Calculated properties

1. Sr2ZnGeS5 (space group Pbca): r2SCAN+rVV10 net magnetisation 0.00 μB per formula unit
2. Ta4VFe (space group C2/m): DFT-HSE06 (remark: another spin order may be lower) net magnetisation 2.29 μB per formula unit
3. Ba2MnAl2O6 (space group R-3m): OFR2 (remark: another spin order may be lower) total magnetic moment per formula unit 5.00 μB
4. cubic AlBe2Pd (space group Fm-3m): DFT-r2SCAN net magnetisation 0.00 μB per formula unit